Simulation summary

TaNbInC (101̄0) surface (P6̄m2), top layer In (out of Nb₂In), then 2 Ta (out of Ta₂In) and 2 C | DFT (r2SCAN) | work function 3.92 eV
BaTiO3 (Amm2), (211) surface | DFT (r2SCAN) | surface energy 1.14 J/m²
CsSrPuCl₆ (P3̄1c) | hybrid DFT (HSE06) | calculated band gap 3.72 eV
Ba₂SrSeO₆ (Fm3̄m), fluorine substitutional on oxygen | hybrid DFT (HSE06) (remark: further charges may be stable) | transition level above valence band (+1/-1) 3.09 eV | transition level below conduction band (+1/-1) 1.48 eV
LaFe₂Al₂B (P4/mmm) | DFT (r2SCAN) | interband ε2 (0.5 eV) 60 | interband ε2 (0.75 eV) 42 | interband ε2 (1 eV) 27 | interband ε2 (1.25 eV) 20 | interband ε2 (1.5 eV) 19 | interband ε2 (2 eV) 14
La2Ti4O11 (C2/c), at 300 K | DFT (r2SCAN) | frequency below which heat is carried in 100 nm grains (50%) 63 cm-1 | frequency below which heat is carried in 100 nm grains (90%) 272 cm-1
Ta₂Sb₂S₇ (Imm2) | r2SCAN+rVV10 | elastic constant (C11) 124 GPa | elastic constant (C12) 23.7 GPa | elastic constant (C13) 15.7 GPa | elastic constant (C22) 94.2 GPa | elastic constant (C23) 8.7 GPa | elastic constant (C33) 14.7 GPa
YTeBr (Pmmn), -1% biaxial strain in the (001) plane | r2SCAN+D3(BJ) | lowest optical phonon at the zone centre (negative if imaginary) 48.47 cm⁻¹
orthorhombic bismuth indate (100) on a cubic zinc selenide (110) substrate | r2SCAN+rVV10 | work of separation 0.93 J/m² | shortest distance across 1.98 Å | interface dipole -1.06 eV
LiErGe (P6̄2m), conduction electrons | r2SCAN with spin–orbit coupling (remark: The undoped crystal's own electrons and holes change the coefficient by 10 μV/K or more up to 10²⁰ per cm³ at 300 K, up to 10²⁰ at 600 K and up to 10²⁰ at 900 K, and the second set's often at heavier doping and lower temperature too. Those values hang on the overlap, and on giving electrons and holes the same relaxation time. r2SCAN can close a real gap. In the DFT code and without spin-orbit coupling, HSE06 gives these bands no gap) | Seebeck coefficient at 600 K (doping 1e+18 per cm³) -31 μV/K | Seebeck coefficient at 600 K (doping 1e+19 per cm³) -34 μV/K | Seebeck coefficient at 600 K (doping 1e+20 per cm³) -53 μV/K | Seebeck coefficient at 600 K (doping 1e+21 per cm³) -30 μV/K
Sc4PTeSe2 (P2/m) | DFT (r2SCAN) | nearest neighbours (Sc–P) 2.60 Å | nearest neighbours (Sc–Se) 2.67 Å | nearest neighbours (Sc–Te) 2.88 Å
Ba₂LaMoO₆ (C2/m) | r2SCAN+U | mean electron mass 1.10 electron masses
Zr5NbFe3Zn3 (Cmm2) | DFT (r2SCAN) | energy of formation -0.15 eV per atom
amorphous Zn61Ga23Ge8Si8 oxide | r2SCAN with HSE06's shift (remark: a learned potential made the glass) | refractive index at 633 nm 1.893
Hf₃Sn (Pm3̄n), with the lattice vectors of Nb₃Sn | DFT (r2SCAN) | lowest optical phonon at the zone centre (negative if imaginary) 96.49 cm⁻¹
Cs₃GdP₂S₈ (P2₁) | r2SCAN+rVV10 | magnetisation 0.21 T
Sc5Mo2C7 (Cmmm) | r2SCAN with the coupling to phonons | Sommerfeld coefficient γ in r2SCAN 6.89 mJ/(mol K²)
KLi₃U₄S₁₂ (Im3̄) | DFT (r2SCAN) | net moment 0.00 μB per atom
VCr₂Si₆ (C222) | DFT (r2SCAN) | states at the Fermi level per eV per atom of its element (V 3d) 0.60 | states at the Fermi level per eV per atom of its element (Cr 3d) 0.62 | states at the Fermi level per eV per atom of its element (Si 3p) 0.037
MgTa₂O₆ (Pmn2₁), calculated at 300 K | DFT (r2SCAN) | cubic forces at classical thermal displacements percent of harmonic 13 | four phonon percent of heat carrying phonons scattering 6 | tunnelling percent of conductivity 10
Cr₄Mn₂CAs (P3̄m1) | AM05 | density of states within about 0.2 eV of the Fermi level 1.042 states/eV per atom
Ta₆Mn₄CoPd (I4/mmm) | PBEsol+DMFT | largest lasting moment of a d shell in the paramagnet 0.900 μB | largest instantaneous moment of a d shell 1.777 μB | mass enhancement of the quasiparticles 1.735
LaY2In (Imm2) | DFT (r2SCAN) | interband ε2 (3 eV) 11 | interband ε2 (5 eV) 5.5
Ag₃In₅ (P6₃/mcm) | DFT (r2SCAN) | reflectance (450 nm) 85 % | reflectance (550 nm) 85 % | reflectance (633 nm) 86 % | reflectance (650 nm) 86 %